Calculated properties

r2SCAN+rVV10 run on GaO8Pt3 [R-3m, no. 166] (remark: may be too low, without LO-TO splitting) finished: maximum phonon frequency = 622 1/cm
r2SCAN+rVV10 run on CoNb2S6 [P-1, no. 2] (remark: may be too low, without LO-TO splitting) finished: maximum phonon frequency = 419 1/cm